Simulation summary

When InAlN₂ in R3m is calculated with MACE-MPA-0 (machine-learned potential), the unit-cell volume (hexagonal axes) is 157.0 Å³ and the number of formula units Z is 3. We ran PBEsol on Heusler TiRu2Sn in Fm-3m and found that its unit-cell volume is 240.8 Å³, its number of formula units Z is 4 and its volume per atom is 15.05 Å³. When indium monoxide (InO) in I4/mmm is calculated with PBEsol, the unit-cell volume (Z = 4) is 145.5 Å³. When Tl₃Al in P-6m2 is calculated with PW91, the unit-cell volume is 113.2 Å³ and the number of formula units Z is 1. When scandium tantalate (ScTaO₄) in P2₁/c is calculated with r²SCAN+rVV10, the unit-cell volume is 141.5 Å³ and the number of formula units Z is 2. When Li2BeO2 in I-42d is calculated with r²SCANh, the unit-cell volume is 153.4 Å³ and the number of atoms in the cell is 20. We ran r2SCAN on CsTlCu2Cl4 in I222 and found that its unit-cell volume (Z = 2) is 488.9 Å³. We ran r2SCAN on W₂MoN₅ in C2/m and found that its unit-cell volume (32 atoms) is 367.4 Å³. When InZrS2 in P-3m1 is calculated with r2SCAN, the unit-cell volume (Z = 1) is 93.36 Å³ and the volume per atom is 23.34 Å³. We ran PBE on L12 VIr₃ and found that its unit-cell volume is 56.26 Å³ and its number of formula units Z is 1. We ran HSE12s+SOC on Mg₁₀N₄SeS₃ in P1 and found that its unit-cell volume is 269.2 Å³ and its number of formula units Z is 1. When BaCu₂O₂ in I4₁/amd is calculated with rigid-ion Morse (force field) (remark: doubtful: it relaxed to a cell whose proportions differ from the given one's by over 8%), the unit-cell volume is 320.9 Å³ and the number of atoms in the cell is 20. When ordered GaSb₀.₈As₀.₂ in I-4 is calculated with PET-OMat-S+D3(BJ) (machine-learned potential), the unit-cell volume is 550.5 Å³ and the number of atoms in the cell is 20. We ran HSE06 on lead dioxide (PbO₂) in Pnma and found that its unit-cell volume (Z = 4) is 157.6 Å³. We ran r²SCAN+rVV10 on Sn3WSe8 in P-3m1 and found that its unit-cell volume is 304.8 Å³ and its number of atoms in the cell is 12. We ran r2SCAN on Nb₂Co₅Ir in Amm2 and found that its unit-cell volume (16 atoms) is 202.4 Å³ and its volume per atom is 12.65 Å³. When Sc₃As₂S in P-3m1 is calculated with PBEsol, the unit-cell volume is 113.8 Å³ and the number of formula units Z is 1. When La₂ScFeO₆ in P-6m2 is calculated with PET-OMat-S (machine-learned potential) (remark: not the ground state), the unit-cell volume (10 atoms) is 149.2 Å³. When Tb₆Dy₃Tm₂Th in C2/m is calculated with r2SCAN, the unit-cell volume is 761.8 Å³ and the number of atoms in the cell is 24. When CdHg2Zn2S5 in I-4m2 is calculated with Stillinger-Weber (force field), the unit-cell volume is 455.7 Å³ and the number of atoms in the cell is 20. We ran r²SCAN+rVV10 on Cu4TiS4 in I-42m and found that its unit-cell volume is 305.1 Å³, its number of atoms in the cell is 18 and its volume per atom is 16.95 Å³. We ran r²SCAN+U on perovskite thulium cobaltite and found that its unit-cell volume is 198.8 Å³, its number of atoms in the cell is 20 and its volume per atom is 9.940 Å³. We ran PBEsol on AgNbO3 in P4/mbm and found that its unit-cell volume is 119.1 Å³ and its number of atoms in the cell is 10. We ran LDA on SnSi₂ in P6/mmm (remark: doubtful: it relaxed to a cell whose proportions differ from the given one's by over 8%) and found that its unit-cell volume (3 atoms) is 57.90 Å³. When Nb₃Rh₇ in C2/m is calculated with r²SCAN+rVV10, the unit-cell volume is 293.0 Å³, the number of atoms in the cell is 20 and the volume per atom is 14.65 Å³. We ran r2SCAN on CaHg(CO₃)₂ in R-3 and found that its unit-cell volume (hexagonal axes) is 368.4 Å³, its number of formula units Z is 3 and its volume per atom is 12.28 Å³. We ran PET-OMat-S (machine-learned potential) on HgZn3S4 in P-43m and found that its unit-cell volume is 173.9 Å³ and its number of formula units Z is 1. When Na₂Sn₂Se₃ in C2/c is calculated with rev-vdW-DF2, the unit-cell volume is 784.0 Å³ and the number of formula units Z is 4. When niobium arsenide (NbAs) in Fm-3m is calculated with PET-OMAD-S (machine-learned potential), the unit-cell volume (8 atoms) is 143.0 Å³. We ran LDA on In₂Al₂NSb₃ in Pmm2 and found that its unit-cell volume (Z = 1) is 199.3 Å³. When Ta₅V₂ in R-3m is calculated with PET-OMat-S (machine-learned potential), the unit-cell volume (hexagonal axes, Z = 3) is 356.7 Å³. When MoSSe in P-3m1 is calculated with PBE+D3(BJ), the unit-cell volume is 221.5 Å³ and the number of formula units Z is 4.